Computed values

| Crystal | Space group | Method | Remark | Result |
|---|---|---|---|---|
| SrAuSn | P4/nmm | HISS | - | cell volume V 170.6 Å³; number of formula units Z 2 |
| MnRuBi3P | Pm | MACE-MPA-0 (machine-learned potential) | not the ground state | cell volume (6 atoms) 138.7 Å³ |
| TaCoAu | Cmcm | DFT-r2SCAN | - | cell volume 183.0 Å³; number of atoms in the cell 12 |
| Ba2Tl | I4/mmm | vdW-DF3-opt2 | - | volume of the unit cell (Z = 2) 269.9 Å³ |
| Fe6CN2 | P-31m | DFT-PBEsol | - | cell volume V 81.50 Å³; number of atoms in the cell 9 |
| La4AsTe3 | Cmmm | r2SCAN+rVV10 | - | cell volume V (16 atoms) 523.0 Å³ |
| Cu3Au-type TiPt3 | - | DFT-HSE06 | - | unit cell volume 59.75 Å³; number of formula units Z 1 |
| Ca4InSb | P4/mmm | PET-MAD-S 1.6 (machine-learned potential) | - | volume of the conventional unit cell (Z = 1) 214.6 Å³; volume per atom 35.76 Å³ |
| Hf3TiRh4Sb4 | P-43m | DFT-r2SCAN | - | unit cell volume 241.6 Å³; number of formula units Z 1; volume per atom 20.13 Å³ |
| Ho2(SO4)3 | P2/c | r2SCAN+rVV10 | - | unit-cell volume 436.9 Å³; number of atoms in the cell 34; volume per atom 12.85 Å³ |
| Ba2SrAl | P4/mmm | DFT-r2SCAN | - | volume of the conventional unit cell 193.4 Å³; number of atoms in the cell 4; volume per atom 48.34 Å³ |
| KHgSb | P63/mmc | DFT (LDA) | - | unit cell volume 192.2 Å³; number of atoms in the cell 6; volume per atom 32.03 Å³ |